First-principles data

| Compound | Space group | Theory | Result |
|---|---|---|---|
| Ni3Ag2In | C2 | DFT-PBEsol | unit cell volume (12 atoms) 167.3 Å³ |
| LiReMn2H6 | Fm-3m, #225 | r2SCAN+rVV10 | unit cell volume 315.2 Å³; number of formula units Z 4 |
| scheelite-type PbWO4 | I41/a, #88 | DFT-PBE | cell volume (Z = 4) 375.6 Å³ |
| BiCu3O2(SeO3)2Cl | Pmmn | r2SCAN+D3 | cell volume 436.8 Å³; number of formula units Z 2; volume per atom 14.56 Å³ |
| Sr2Cd3O5 | Immm, #71 | DFT-HSE06 | unit cell volume 306.6 Å³; number of atoms in the cell 20; volume per atom 15.33 Å³ |
| MnPtPdNi | Pmmm, #47 | DFT-PBEsol | volume of the unit cell (Z = 1) 52.91 Å³ |
| NaBaAu4 | P6/mmm | DFT-r2SCAN | volume of the conventional unit cell (6 atoms) 146.9 Å³ |
| HfTi3Se8 | P-3m1, #164 | optPBE-vdW | unit cell volume 285.5 Å³; number of formula units Z 1 |
| CdGeN2 | Pna21, #33 | DFT-r2SCAN | unit-cell volume 211.3 Å³; number of atoms in the cell 16; volume per atom 13.21 Å³ |
| NiPtF6 | R-3, #148 | MACE-MPA-0 (machine-learned potential) | unit cell volume (hexagonal axes) 308.5 Å³; number of atoms in the cell 24 |
| TaV2Si6 | C222 | optB88-vdW | cell volume V (Z = 2) 245.5 Å³ |
| PtB3 | P-6m2, #187 | DFT-PBEsol | unit-cell volume (Z = 1) 35.05 Å³; volume per atom 8.762 Å³ |
| NaLiBe2P2 | P-3m1, #164 | DFT-HSE06 | unit-cell volume 92.39 Å³; number of atoms in the cell 6 |
| L12 Mn3Ir | Pm-3m | HSE06+D3 | unit-cell volume (4 atoms) 57.52 Å³; volume per atom 14.38 Å³ |
| zircon-type YAsO4 | I41/amd, #141 | DFT-r2SCAN | unit-cell volume (Z = 4) 314.6 Å³ |
| Ti5Zn3 | Cmmm, #65 | DFT-HSE06 | unit cell volume (16 atoms) 254.2 Å³ |
| V3TaN | Pm-3m, #221 | DFT (LDA) | conventional cell volume 60.60 Å³; number of formula units Z 1; volume per atom 12.12 Å³ |
| ScRhCoIn | F-43m | DFT-r2SCAN | conventional cell volume (16 atoms) 248.7 Å³ |
| orthorhombic BaSi2 | - | DFT-r2SCAN | conventional cell volume 707.5 Å³; number of atoms in the cell 24 |
| MnCoPt3Ni3 | P4mm | DFT-PBEsol | unit cell volume (8 atoms) 100.7 Å³ |
| WPt | P-1, #2 | PET-OMat-S (machine-learned potential) | volume of the unit cell (4 atoms) 62.75 Å³ |
| NaFe2OCl5 | P1 | r2SCAN+U | unit cell volume 439.4 Å³; number of atoms in the cell 18; volume per atom 24.41 Å³ |
| Y2NiIn3 | Pmm2, #25 | DFT-r2SCAN | conventional cell volume (Z = 1) 139.7 Å³ |
| Cs2CrSnCl6 | I4/mmm, #139 | DFT-HSE06 | conventional cell volume 618.2 Å³; number of atoms in the cell 20 |